Computed values

## PbLi2CsCl5 (P4/mmm)
r2SCAN+rVV10 results
static dielectric constant: 16

## orthorhombic HgO
the Bethe-Salpeter equation (on r2SCAN's bands) results
binding energy of the lowest singlet exciton by the Bethe-Salpeter equation: 0.311 eV

## SnCa (P4/mmm)
DFT-PBEsol results
shear modulus: 28 GPa
Young's modulus: 70 GPa

## Sr3EuO4 (Cmmm)
DFT-r2SCAN results
volume: 17 Å³ per atom

## AgTlSe (Pnma)
DFT-r2SCAN results
electron effective mass: 0.27 electron masses

## NiO8ICl (R3), sheet, 1 layer
r2SCAN+rVV10 results
cleavage energy: 0.2 J/m²

## MoWCl6 (P312), element: Mo
PBEsol+U+V results
mean U by linear response: 3.65 eV
mean V to the ligands by linear response: 0.31 eV
d share of the valence-band top by PBEsol+U+V: 59 %

## cubic HgF2
DFT-PBEsol results
Poisson's ratio (Hill average): 0.435
longitudinal speed of sound in a polycrystal: 3.597 km/s
elastic Debye temperature: 170.7 K